## Hf (space group P6/mmm, no. 191), at 300 K
r²SCAN results
median heat-carrier speed in the least thermally conductive direction: 1.4 km/s
κ-weighted median phonon lifetime for transport along the least conductive direction: 13 ps

## SrB2C2 (space group I4/mcm, no. 140), at 600 K
r²SCAN results
median heat-carrier speed in the least thermally conductive direction: 3.7 km/s
κ-weighted median phonon lifetime for transport along the least conductive direction: 14 ps

## β-GaSe (space group P63/mmc), at 300 K
r²SCAN+rVV10 results
median heat-carrier speed in the least thermally conductive direction: 1.0 km/s
κ-weighted median phonon lifetime for transport along the least conductive direction: 82 ps

## ErBi2O4Cl (space group P4/mmm, no. 123), at 300 K
r²SCAN results
median heat-carrier speed in the least thermally conductive direction: 1.2 km/s
κ-weighted median phonon lifetime for transport along the least conductive direction: 24 ps

## ThHTeI (space group R3m, no. 160), at 300 K
r²SCAN+rVV10 results
median heat-carrier speed in the least thermally conductive direction: 1.2 km/s
κ-weighted median phonon lifetime for transport along the least conductive direction: 92 ps

## FeAl2TeO8 (space group Cmmm, no. 65), at 300 K
r²SCAN+U results
median heat-carrier speed in the least thermally conductive direction: 3.2 km/s
κ-weighted median phonon lifetime for transport along the least conductive direction: 14 ps

## α-AlPO4, at 300 K
r²SCAN results
median heat-carrier speed in the most thermally conductive direction: 2.7 km/s

## Ba2YGaTe5 (space group Cmc21), at 300 K
r²SCAN+rVV10 results
median heat-carrier speed in the least thermally conductive direction: 1.1 km/s
κ-weighted median phonon lifetime for transport along the least conductive direction: 25 ps

## CaFeGaO4 (space group Cmcm, no. 63), at 300 K
r²SCAN+U results
median heat-carrier speed in the least thermally conductive direction: 2.3 km/s
κ-weighted median phonon lifetime for transport along the least conductive direction: 11 ps

## ordered MoTe0.5Se0.5S (space group P3m1, no. 156), at 600 K
r²SCAN+rVV10 results
median heat-carrier speed in the least thermally conductive direction: 1.4 km/s
κ-weighted median phonon lifetime for transport along the least conductive direction: 50 ps

## MoSeS (space group P-3m1, no. 164), at 600 K
r²SCAN+rVV10 results
median heat-carrier speed in the least thermally conductive direction: 1.4 km/s
κ-weighted median phonon lifetime for transport along the least conductive direction: 35 ps

## NaGe3P3 (space group Pmc21, no. 26), at 600 K
r²SCAN results
median heat-carrier speed in the least thermally conductive direction: 1.2 km/s
κ-weighted median phonon lifetime for transport along the least conductive direction: 7.0 ps

## Rb2USi4O12 (space group P-1, no. 2), at 300 K
r²SCAN results
median group velocity of heat-carrying phonons: 1.3 km/s

## AgSbS (space group Pnma, no. 62), at 300 K
r²SCAN+rVV10 results
median heat-carrier speed in the least thermally conductive direction: 0.85 km/s
κ-weighted median phonon lifetime for transport along the least conductive direction: 3.5 ps

## Mn2Ga5 (space group P4/mbm, no. 127), at 300 K
r²SCAN results
median heat-carrier speed in the most thermally conductive direction: 1.6 km/s
median τph (heat carriers, highest-κ direction): 3.9 ps

## BaGa2Se4 (space group Cccm, no. 66), at 300 K
r²SCAN+rVV10 results
median heat-carrier speed in the least thermally conductive direction: 1.3 km/s
κ-weighted median phonon lifetime for transport along the least conductive direction: 24 ps

## BaV3O8 (space group P21/m, no. 11), at 300 K
r²SCAN+U results
median heat-carrier speed in the least thermally conductive direction: 1.4 km/s

## SbOSe (space group C2, no. 5), at 300 K
r²SCAN+rVV10 results
median heat-carrier speed in the least thermally conductive direction: 0.99 km/s
κ-weighted median phonon lifetime for transport along the least conductive direction: 6.4 ps

## KSmSe2 (space group R-3m, no. 166), at 300 K
r²SCAN+rVV10 results
median heat-carrier speed in the most thermally conductive direction: 1.5 km/s
median τph (heat carriers, highest-κ direction): 12 ps

## GeSiTe3 (space group P-31m), at 300 K
r²SCAN+rVV10 results
median heat-carrier speed in the most thermally conductive direction: 1.4 km/s
median τph (heat carriers, highest-κ direction): 14 ps

## Sm(SeO3)Cl (space group Pnma, no. 62), at 300 K
r²SCAN results
median heat-carrier speed in the least thermally conductive direction: 1.5 km/s
κ-weighted median phonon lifetime for transport along the least conductive direction: 8.6 ps

## SrYAgTe3 (space group P21/m, no. 11), at 300 K
r²SCAN+rVV10 results
median heat-carrier speed in the most thermally conductive direction: 1.2 km/s
median τph (heat carriers, highest-κ direction): 5.6 ps

## Na2LiIrO4 (space group P2/m, no. 10), at 600 K
r²SCAN results
median heat-carrier speed in the most thermally conductive direction: 2.7 km/s
median τph (heat carriers, highest-κ direction): 1.8 ps

## Ca4O3F2 (space group C2/m, no. 12), at 300 K
r²SCAN results
median heat-carrier speed in the least thermally conductive direction: 2.4 km/s
κ-weighted median phonon lifetime for transport along the least conductive direction: 6.6 ps